{"formula": "AgZnAl4", "sg": "C2/m", "xc": "r2SCAN", "single-crystal elastic constant C11 [GPa]": 147, "single-crystal elastic constant C12 [GPa]": 81.0, "single-crystal elastic constant C13 [GPa]": 65.2, "single-crystal elastic constant C22 [GPa]": 151, "single-crystal elastic constant C23 [GPa]": 48.2, "single-crystal elastic constant C33 [GPa]": 171}
{"formula": "K2YSbSe4", "sg": "P2/m", "xc": "r2SCAN+rVV10", "electron effective mass for density of states calculations [mₑ]": 0.55, "electron effective density of states (Nc) at room temperature [cm^-3]": 1e+19, "energy separation to the next conduction band [eV]": 0.68, "mh [mₑ]": 0.95, "hole density-of-states effective mass [mₑ]": 3.9, "effective DOS Nv (T = 300 K) [cm^-3]": 2e+20}
{"formula": "vertical CdBr2/WTeS heterostructure of monolayers", "xc": "HSE06 with r2SCAN's spin-orbit shift", "computed band gap Eg of WTeS [eV]": 1.65, "computed band gap Eg of CdBr2 [eV]": 4.38}
{"formula": "Mg2Sn5", "sg": "P4/mbm", "xc": "r2SCAN", "volume per atom [Å^3/atom]": 25}
{"formula": "AgRuTeO6", "sg": "P-31c", "case": "at 600 K", "xc": "r2SCAN", "third- to second-order force ratio F3/F2 in percent at classical thermal displacements": 21, "four-phonon scattering as a percentage of all scattering of heat-carrying phonons": 20, "off-diagonal contribution to lattice thermal conductivity in percent": 12}
{"formula": "YVF5", "sg": "C2/c", "xc": "r2SCAN+U", "average on-site force constant of Y [N/m]": 270, "average on-site force constant of V [N/m]": 265, "average on-site force constant of F [N/m]": 113}
{"formula": "La(SH)S", "sg": "P21/m", "xc": "r2SCAN", "average Bader volume per La atom [Å3]": 21.5, "average Bader volume per H atom [Å3]": 6.8, "average Bader volume per S atom [Å3]": 30.6}
{"formula": "La5O2NS4", "sg": "C2/m", "case": "(010) surface, ending in La5O2NS4 over La5O2NS4, from the bulk band edges", "xc": "r2SCAN", "surface electron affinity [eV]": 2.3}
{"formula": "Ag2SnSiS4", "sg": "Pmn21", "xc": "r2SCAN", "remark": "signs depend on the cell's orientation", "second-order nonlinear coefficient d33 [pm/V]": 21.4, "second-order nonlinear coefficient d31 [pm/V]": -11.5, "second-order nonlinear coefficient d32 [pm/V]": -6.06}
{"formula": "Y3O4Br", "sg": "Cmcm", "case": "Y(i) center", "xc": "r2SCAN with HSE06 band edges", "luminescence band width at room temperature for capture of a hole by the defect with charge +2 [eV]": 0.61}
{"formula": "Mg3V2O8", "sg": "R-3m", "xc": "HSE06+BSE", "lowest direct exciton binding energy [eV]": 2.057, "excitation energy of the lowest-lying bright excitonic state [eV]": 3.070, "589 nm refractive index with excitonic contributions included": 2.004}
{"formula": "LaScRuO6", "sg": "P312", "xc": "r2SCAN", "width of the energy range where the principal components of Re ε differ in sign [eV]": 0.04, "mean interband ε″ (800–2500 nm)": 1.8}
{"formula": "LiPuO2(AsO4)", "sg": "P-1", "xc": "r2SCAN", "hole effective mass at 4° from [111] [mₑ]": 2.8, "hole effective mass at 22° from [1−10] [mₑ]": 41}
{"formula": "Be2GeSiN4", "sg": "Pmn21", "case": "temperature: 300", "xc": "Boltzmann equation in r2SCAN", "isotropic average of the lattice thermal conductivity tensor at room temperature (Boltzmann transport, r2SCAN meta-GGA) [W m-1 K-1]": 80.70, "r2SCAN phonon thermal conductivity κph in the direction of poorest heat conduction at room temperature [W m-1 K-1]": 68.9, "lattice thermal conductivity anisotropy ratio κ_max/κ_min at room temperature (BTE, r2SCAN)": 1.32, "average phonon broadening relative to mode frequency at room temperature from the BTE with the r2SCAN functional [%]": 0.20, "r2SCAN BTE coherent share of κ_lat at room temperature [%]": 0.25}
{"formula": "Sr3AcMn2O8", "sg": "Amm2", "xc": "r2SCAN+U", "density of electronic states at εF [per eV per atom]": 0.046}
{"formula": "double perovskite Ba2InTaO6", "case": "N(O) center", "xc": "r2SCAN with HSE06 band edges", "ZPL energy for electron capture by the 0 charge state [eV]": 3.93, "dFC (electron capture, initial charge state 0) [eV]": 1.19, "⟨ħω⟩ (e⁻ capture, initial q = 0) [meV]": 49, "S (Huang–Rhys, lower bound) for e⁻ capture at q = 0": 24.1, "classical barrier for nonradiative electron capture in the 0 charge state [eV]": 1.57, "PL peak position for radiative electron capture by the 0 charge state [eV]": 2.74}